DFT results

* Ag2Mg2CdSe4 [R-3m]: r2SCAN+rVV10 unit cell volume (hexagonal axes) 569.4 Å³, number of formula units Z 3
* Mo1 Os1 Sc1 Tc1 [F-43m]: r²SCAN conventional cell volume 248.3 Å³, number of formula units Z 4
* InGaAl2N4 [P-42m]: PET-OMAD-S+D3(BJ) (machine-learned potential) conventional cell volume 93.12 Å³, number of formula units Z 1
* SrGa2GeN4 [P21]: r²SCAN unit cell volume (16 atoms) 212.3 Å³, volume per atom 13.27 Å³
* Hf1 Ni1 Si1 [P4/nmm]: LDA cell volume (6 atoms) 84.21 Å³
* Fe1 Se3 Ta1 [P21/m]: r2SCAN+rVV10 unit cell volume 218.7 Å³, number of formula units Z 2, volume per atom 21.87 Å³
* TiNb2TaSi4 [Pmm2]: GGA-PBE unit cell volume (8 atoms) 125.5 Å³
* Zr4InBi [Cmmm]: r²SCAN unit-cell volume (12 atoms) 276.6 Å³
* B1 Ru1 Sr1 [P4/nmm]: r2SCAN+rVV10 conventional cell volume (Z = 2) 141.2 Å³
* Ge1 Si2 Sn1 [Fmm2]: HSE conventional cell volume 406.5 Å³, number of formula units Z 4
* Co3 Pd1 [Imm2]: MEAM (force field) volume of the unit cell 99.07 Å³, number of atoms in the cell 8
* Au2 Se1 Sn1 Te3 Zn1 [Cm]: MACE-MPA-0 (machine-learned potential) cell volume 500.7 Å³, number of formula units Z 2, volume per atom 31.29 Å³
* Cu4 Ga1 Zr1 [F-43m]: GGA-PBEsol cell volume 325.0 Å³, number of atoms in the cell 24, volume per atom 13.54 Å³
* V6Mo [R-3]: HSE conventional cell volume (hexagonal axes) 280.3 Å³, number of atoms in the cell 21, volume per atom 13.35 Å³
* ordered Hg0.5Mg0.5S0.75Se0.25 [Pmm2]: HSE conventional cell volume (8 atoms) 200.7 Å³
* half-Heusler TiPtGe: rev-vdW-DF2 conventional cell volume 214.3 Å³, number of atoms in the cell 12, volume per atom 17.86 Å³
* Ag1 Hf1 Zr1 [P4/nmm]: MACE-MPA-0 (machine-learned potential) (remark: doubtful: it relaxed to a cell whose proportions differ from the given one's by over 8%) cell volume (6 atoms) 126.1 Å³
* ordered NiSb0.25As0.75 [P-6m2]: r²SCAN unit-cell volume 119.1 Å³, number of atoms in the cell 8
* As2 In3 P1 [Imm2]: r2SCAN+D3(BJ) volume of the unit cell (12 atoms) 324.4 Å³, volume per atom 27.03 Å³
* H1 K1 Se1 [P21/m]: r²SCAN (remark: doubtful: it relaxed to a cell whose proportions differ from the given one's by over 8%) volume of the conventional unit cell 154.4 Å³, number of atoms in the cell 6
* Al1 C3 Ta1 Zr1 [C2]: PW91 unit-cell volume (Z = 2) 138.0 Å³
* Ga1 O7 Sb1 Y2 [Imma]: r²SCAN unit cell volume (Z = 4) 528.9 Å³
* rhombohedral Sb: MS2 cell volume (hexagonal axes) 175.9 Å³, number of atoms in the cell 6, volume per atom 29.31 Å³
* Al3O4F [P-1]: r2SCAN+rVV10 cell volume (Z = 6) 426.7 Å³